Simulation summary

Crystal & Space group & Theory & Remark & Net moment [μB/formula unit] \\
\hline
cobalt thiogallate & No. 164 & r2SCAN+rVV10 & the magnetic order is undecided & 0.00 \\